Calculated properties

r²SCAN gives Cu2Pd6Zn [Fmmm, orthorhombic] a shortest Pd–Cu bond length of 2.58 Å and a shortest Pd–Zn bond length of 2.60 Å. r²SCAN+U gives NbO4V [C2/m, monoclinic] a shortest Nb–O bond length of 1.80 Å and a shortest V–O bond length of 1.93 Å.